Calculated properties

At the the study of adsorption in HSE06 (starting from r2SCAN's structures) level, a double perovskite Sr$_2$MnTeO$_6$(010) slab in #14 shows an E$_{ads}$ of OH (HSE06) of -0.36 eV.